DFT results

According to r2SCAN, NdCo2Al (C2/m, #12) has a volume of the conventional unit cell of 407.3 Å³ and a number of formula units Z of 6. At the MACE-MPA-0 (machine-learned potential) level, ScInSi2O7 (C2/c, #15) shows a conventional cell volume of 535.5 Å³, a number of atoms in the cell of 44 and a volume per atom of 12.17 Å³. At the r2SCAN level, SrZrSe3 (Pnma) shows a cell volume V of 524.8 Å³ and a number of atoms in the cell of 20. At the r2SCAN level, Ti2Au2In (P4/mbm, #127) shows a cell volume of 183.5 Å³ and a number of atoms in the cell of 10. At the PBEsol level, YPdAl5 (P4/mmm) shows a unit cell volume (Z = 1) of 125.8 Å³. At the PBEsol level, Ca2PSb2 (Immm) shows a volume of the unit cell (10 atoms) of 252.1 Å³ and a volume per atom of 25.21 Å³. According to r²SCAN+rVV10, AgCdInSe3 (Cm, #8) has a volume of the conventional unit cell (12 atoms) of 334.8 Å³ and a volume per atom of 27.90 Å³. At the r2SCAN level, V2CoB5 (Cmcm, #63) shows a unit cell volume of 247.0 Å³ and a number of atoms in the cell of 32. At the PET-OMat-S (machine-learned potential) level, Sc2BC2 (I4/mmm, #139) shows a unit-cell volume of 119.0 Å³ and a number of atoms in the cell of 10. According to PBE+D3(BJ), VOF3 (P21/c, #14) has a unit cell volume (Z = 4) of 278.4 Å³. At the PET-MAD-S 1.6 (machine-learned potential) level, In2AlBAs4 (Amm2, #38) shows a unit cell volume of 365.7 Å³, a number of atoms in the cell of 16 and a volume per atom of 22.86 Å³. At the r²SCAN+rVV10 level, PbC2N2S2 (P-1) shows a cell volume V of 259.7 Å³ and a number of atoms in the cell of 14. According to vdW-DF3-opt1, AuAlSe2 (Pccm) has a unit cell volume of 199.2 Å³ and a number of atoms in the cell of 8. According to r2SCAN, Sc2SbS (Pnma, #62) has a unit cell volume (16 atoms) of 353.3 Å³ and a volume per atom of 22.08 Å³. At the r2SCAN level, La4C9 (I-43d, #220) shows a unit cell volume of 821.1 Å³ and a number of atoms in the cell of 52. According to r²SCAN+rVV10, Cs3AuTe2 (Ibam, #72) has a cell volume V of 1241 Å³, a number of formula units Z of 4 and a volume per atom of 51.71 Å³.